Computed values

[r²SCAN+rVV10] triclinic C17H16Cl2N2 (P-1, #2): E(VB) − E(VB−1) = 0.18 eV
[r2SCAN] orthorhombic Dy2ReC2 (Pnma, #62): Re-site V_zz = -45.4 ×10²¹ V/m², η_Q(Re) = 0.73, magnitude of the Re quadrupole coupling constant = 2129 MHz, highest-frequency Re NQR line = 589 MHz
[HSE06] CuHg2GaS4 (I-4), Li on Hg's site, site 2c at 0 0.5 0.25: (1-/0) CTL above the VBM = 0.02 eV, (1-/0) CTL below the CBM = 0.95 eV
[PBEsol] tetragonal CaPbTi2O6 (P4mm, #99): ΔE_f = -2.79 eV/atom